PBEsol predicts that titanium molybdenum nitride (TiMoN) (I4₁md) (remark: doubtful) has a phonon-limited in-plane resistivity ρab at 300 K of 83.20 μΩ·cm, a c-axis electron-phonon resistivity at 300 K of 178.8 μΩ·cm, an electron-phonon mass enhancement parameter λ of 1.019 and an electronic mean free path ℓ at 300 K of 1.481 nm.
PBEsol predicts that alpha-Ta2C (P-3m1) (at 6 GPa) has a phonon-limited in-plane resistivity ρab at 300 K of 14.77 μΩ·cm, a c-axis electron-phonon resistivity at 300 K of 12.06 μΩ·cm, an electron-phonon mass enhancement parameter λ of 0.174 and an electronic mean free path ℓ at 300 K of 18.88 nm. Measurements on Ta2C (P-3m1) at ambient pressure find a resistivity of 49 μΩ cm (293 K).